Simulation summary

compound	space group	method	result
intermetallic TiRhPtCu	Pmmm, orthorhombic	r2SCAN	copper 3d occupation number per atom 9.7; mean energy of the filled copper 3d states measured from the Fermi level -3.31 eV
Pr(HF)(BF4)2F	P21/m, monoclinic	r2SCAN	fluorine 2p occupation number per atom 5.5; fluorine 2p band centre (filled states only, valence band top at zero) -2.13 eV
intermetallic YTi2Co9	R-3m, rhombohedral	r2SCAN	yttrium 4d occupation number per atom 2.5; mean energy of the filled yttrium 4d states measured from the Fermi level -2.93 eV; titanium 3d occupation number per atom 2.9; mean energy of the filled titanium 3d states measured from the Fermi level -2.19 eV; cobalt 3d occupation number per atom 7.8; mean energy of the filled cobalt 3d states measured from the Fermi level -2.83 eV
intermetallic Rh4Ga3Sn	I4/mmm, tetragonal	r2SCAN	rhodium 4d occupation number per atom 8.4; mean energy of the filled rhodium 4d states measured from the Fermi level -2.95 eV; gallium 4s occupation number per atom 1.0; mean energy of the filled gallium 4s states measured from the Fermi level -7.92 eV; gallium 4p occupation number per atom 2.0; mean energy of the filled gallium 4p states measured from the Fermi level -4.69 eV
AuAlTe2 (gold aluminum telluride)	P-1, triclinic	r2SCAN+rVV10	gold 5d occupation number per atom 9.7; gold 5d band centre (filled states only, valence band top at zero) -4.21 eV; aluminum 3p occupation number per atom 2.0; tellurium 5s occupation number per atom 1.8; tellurium 5s band centre (filled states only, valence band top at zero) -10.95 eV; tellurium 5p occupation number per atom 4.3
SnGe2Te3	P-3m1	r2SCAN+rVV10	tin 5s occupation number per atom 1.9; tin 5s band centre (filled states only, valence band top at zero) -6.70 eV; tin 5p occupation number per atom 2.0; germanium 4s occupation number per atom 1.9; germanium 4s band centre (filled states only, valence band top at zero) -7.90 eV; germanium 4p occupation number per atom 2.2
intermetallic MgPdAg2	P4/mmm, tetragonal	r2SCAN	palladium 4d occupation number per atom 9.6; mean energy of the filled palladium 4d states measured from the Fermi level -2.82 eV; silver 4d occupation number per atom 9.9; mean energy of the filled silver 4d states measured from the Fermi level -5.19 eV
MnNi2P (manganese nickel phosphide)	Pnma, orthorhombic	r2SCAN	manganese 3d occupation number per atom 5.6; mean energy of the filled manganese 3d states measured from the Fermi level -3.12 eV; nickel 3d occupation number per atom 8.9; mean energy of the filled nickel 3d states measured from the Fermi level -2.41 eV; phosphorus 3p occupation number per atom 4.0; mean energy of the filled phosphorus 3p states measured from the Fermi level -5.84 eV